Calculated properties

We ran Stillinger-Weber (force field) on rhombohedral ordered Cd0.4Hg0.2Zn0.4Se (R3m, #160) and found that its volume of the unit cell (hexagonal axes) is 769.3 Å³ and its number of atoms in the cell is 30.

We ran r2SCAN on hexagonal Ge2Hf3Ni3Si (P-62m, #189) and found that its volume of the conventional unit cell is 133.7 Å³ and its number of formula units Z is 1.

We ran r2SCAN on tetragonal IrPbRhTi (I-4m2, #119) and found that its unit cell volume (8 atoms) is 130.1 Å³.

When orthorhombic cadmium antimonide (Pbca, #61) is calculated with vdW-DF2, the unit-cell volume is 548.8 Å³ and the number of atoms in the cell is 16.

We ran PBEsol on CdInAlO4 (R3m) and found that its cell volume (hexagonal axes, Z = 3) is 256.3 Å³ and its volume per atom is 12.20 Å³.

We ran r2SCAN on triclinic CsSe3Sn (P-1, #2) and found that its volume of the conventional unit cell is 363.8 Å³ and its number of atoms in the cell is 10.

We ran r2SCAN on monoclinic AcFe2Ge2 (C2/m, #12) and found that its volume of the conventional unit cell is 394.4 Å³ and its number of atoms in the cell is 20.

We ran r2SCAN on rhombohedral F6NaOs (R-3, #148) and found that its cell volume V (hexagonal axes, 24 atoms) is 314.3 Å³.

When Ba3Si5 (P-62m) is calculated with LDA, the cell volume (8 atoms) is 214.1 Å³.

We ran vdW-DF-cx on Tl3TaSe4 (I-43m) and found that its cell volume (16 atoms) is 479.4 Å³.

When cubic double perovskite Ba2O6ScTa is calculated with MACE-MPA-0 (machine-learned potential), the volume of the conventional unit cell is 575.0 Å³ and the number of atoms in the cell is 40.

When monoclinic Mo4Nb5Ti2 (C2/m, #12) is calculated with r2SCAN, the unit cell volume is 369.4 Å³ and the number of atoms in the cell is 22.

When zinc blende gallium phosphide (F-43m, #216) is calculated with MACE-MPA-0 (machine-learned potential), the cell volume V (8 atoms) is 167.1 Å³.

We ran r2SCAN on trigonal Al4CN3Zr8 (P-3m1, #164) and found that its cell volume (16 atoms) is 266.3 Å³ and its volume per atom is 16.64 Å³.

When alpha-hafnium is calculated with r2SCAN, the unit cell volume (2 atoms) is 44.91 Å³.

When cubic Al3BN4 (P-43m, #215) is calculated with PET-OMAD-S (machine-learned potential), the unit cell volume is 73.93 Å³, the number of formula units Z is 1 and the volume per atom is 9.242 Å³.

When trigonal ordered Sn0.25Si0.75O2 (P3, #143) is calculated with rigid-ion Morse (force field), the unit cell volume (12 atoms) is 221.9 Å³ and the volume per atom is 18.49 Å³.

When cubic NbTiV4 (F-43m, #216) is calculated with PBEsol, the unit-cell volume is 348.1 Å³ and the number of atoms in the cell is 24.

We ran r2SCAN on cubic cadmium indium sulfide and found that its cell volume is 1302 Å³ and its number of atoms in the cell is 56.

We ran PET-OMat-S (machine-learned potential) on chalcopyrite cadmium silicon arsenide and found that its cell volume is 397.1 Å³ and its number of atoms in the cell is 16.

We ran PBE+U on hexagonal Co3F14Sr4 (P-62m, #189) and found that its unit-cell volume (21 atoms) is 298.2 Å³.

We ran PBEsol on tetragonal Ca2MgNP (P4/mmm, #123) and found that its volume of the unit cell is 91.38 Å³ and its number of atoms in the cell is 5.

We ran SevenNet-l3i5 (machine-learned potential) on orthorhombic GaN5Sc3Y (Imm2, #44) and found that its unit cell volume (20 atoms) is 239.0 Å³.

We ran r2SCAN on monoclinic C3Mo2Nb2 (C2/m, #12) and found that its cell volume is 169.7 Å³ and its number of atoms in the cell is 14.